Computed values

Task: estimate the r2SCAN result for tetragonal calcium iron rhodium arsenide (Ca2Fe3RhAs4) (P4_2/mcm) (remark: the magnetic order is undecided).
Answer: largest atom-resolved magnetic moment 2.84 Bohr magnetons, volume magnetization μ_0M 0.17 T, unsigned degree of spin polarisation at E_F 9 % and energy change from FM to the most stable non-FM ordering -124 meV per magnetic atom

Q: What does HSE06 give for trigonal WZr3Se4Te4 (P3m1) (in the WMo3Se4Te4 lattice)?
A: The density of states within about 0.4 eV of the Fermi energy is 0.529 states/eV per atom.

Task: estimate the HLE16 result for trigonal cadmium mercury zinc telluride (CdHgZn4Te6) (P3m1).
Answer: harmonic mean of the directional hole effective masses 0.389 m₀

Task: estimate the HSE06 result for trigonal W2CrSe4Te2 (P3m1) (remark: not the ground state; doubtful).
Answer: computed E_g 1.19 eV